Computed values

[r2SCAN] IrAl2O6 (P4_2/mnm, no. 136): volume of the conventional unit cell (18 atoms) = 170.5 Å³
[r2SCAN] W7Zr24MnN48 (Cm, no. 8): volume of the conventional unit cell (160 atoms) = 1990 Å³
[PBE+U] Li3In2CoO6 (C2/m): volume of the conventional unit cell = 248.7 Å³, number of formula units Z = 2
[r2SCAN] NiAs-type MnSb (P63/mmc): volume of the conventional unit cell (4 atoms) = 86.59 Å³, volume per atom = 21.65 Å³
[r2SCAN] OsV6Si (Pm-3, no. 200): volume of the conventional unit cell (8 atoms) = 105.1 Å³
[MACE-MPA-0 (machine-learned potential)] RhCo7Cr (Imm2, no. 44): volume of the conventional unit cell (Z = 2) = 204.3 Å³, volume per atom = 11.35 Å³
[r2SCAN] AlBaBO4 (I-4, no. 82): volume of the conventional unit cell = 189.4 Å³, number of atoms in the cell = 14, volume per atom = 13.53 Å³
[PBE] Cu3NF3 (Pm-3m, no. 221): volume of the conventional unit cell = 75.25 Å³, number of atoms in the cell = 7
[r2SCAN] SbSeI (C2/m, no. 12): volume of the conventional unit cell = 435.1 Å³, number of atoms in the cell = 12
[optB88-vdW] Li2PbNAs (P4/mmm): volume of the conventional unit cell (5 atoms) = 85.37 Å³, volume per atom = 17.07 Å³
[MACE-MPA-0+D3(BJ) (machine-learned potential)] TiZr2HfO8 (I-4, no. 82): volume of the conventional unit cell = 268.2 Å³, number of formula units Z = 2
[GFN1-xTB (tight binding)] PtV5C2 (Immm, no. 71) (remark: doubtful: it relaxed to a cell whose proportions differ from the given one's by over 8%): volume of the conventional unit cell = 182.2 Å³, number of formula units Z = 2, volume per atom = 11.39 Å³
[r2SCAN] CuBa2TlO5 (P4/mmm, no. 123): volume of the conventional unit cell (Z = 1) = 138.1 Å³, volume per atom = 15.34 Å³
[EAM (force field)] W4Mo3 (C2/m): volume of the conventional unit cell = 222.1 Å³, number of atoms in the cell = 14
[r²SCAN+rVV10] LiGeBO4 (I-4, no. 82): volume of the conventional unit cell (14 atoms) = 138.0 Å³
[PBEsol] NbBaNO2 (P4mm, no. 99): volume of the conventional unit cell (Z = 1) = 71.20 Å³